- KNa2CrBr6 in R3: r2SCAN+U+rVV10 effective density of valence states at 300 K 1.2e+21 per cm³, distance to the next valence band of its spin 0.00 eV, distance to the valence top of the other spin 0.05 eV
- NbCo in No. 221: r2SCAN meta-GGA formation energy -0.13 eV per atom
- Zr3Pd3Sb4 in No. 220: r2SCAN meta-GGA vibrational free energy (50 K) 24 meV/atom, vibrational free energy (100 K) 19 meV/atom, vibrational free energy (200 K) -3 meV/atom, vibrational free energy (298 K) -38 meV/atom, vibrational free energy (600 K) -187 meV/atom, vibrational free energy (1000 K) -444 meV/atom
- Y3Rh9Sn3Si2 in P-62m, neutral Sn-on-Si antisite, 34-atom cell: DFT (PBEsol) density of states within about 0.4 eV of the Fermi level 0.298 states/eV per atom
- SbSiTe3 in R3m: r2SCAN+rVV10 volume 29.1 Å³ per atom
- YCo2Ge2 in I4/mmm, (103) surface, ending in Co over Ge: r2SCAN meta-GGA tensile surface stress averaged over directions 0.4 N/m
- Cs4BeH6 in No. 8: r2SCAN+rVV10 energy above hull 60 meV/atom, cohesive energy 2.22 eV/atom, density 3.40 g/cm³
- Au2InGa2 in No. 11: r2SCAN meta-GGA mean Bader charge (Au) -0.85 e, mean Bader charge (In) 0.73 e, mean Bader charge (Ga) 0.49 e